DFT results

Q: What does r²SCAN give for VPd2Au2 (I4/mmm)?
A: The shear modulus is 42.9 GPa, the Young's modulus is 118 GPa, the Poisson ratio is 0.38, the density is 13.8 g/cm³, the hydrostatic bulk modulus is 161 GPa and the universal anisotropy index is 1.1.

Q: What does r2SCAN+rVV10 give for Te3Se (Im-3m)?
A: The electrons per atom (filled shells, Te 5s) is 1.9, the band centre from the Fermi level (filled shells, Te 5s) is -11.64 eV, the electrons per atom (filled shells, Te 5p) is 3.9, the band centre from the Fermi level (filled shells, Te 5p) is -3.51 eV, the electrons per atom (filled shells, Se 4p) is 4.3 and the band centre from the Fermi level (filled shells, Se 4p) is -3.47 eV.

Task: estimate the PBE0 result for RbLiCl2 (P41212).
Answer: net magnetic moment 0.00 μB/atom

Task: estimate the HSE06 result for Al on Si's site next to Al on Si's site in 3C-SiC (F-43m) (remark: Al_Si(0) may not be converged).
Answer: binding energy (positive if they attract) (Fermi level at the valence band's top) 0.01 eV and binding energy (positive if they attract) (between neutral defects) 0.01 eV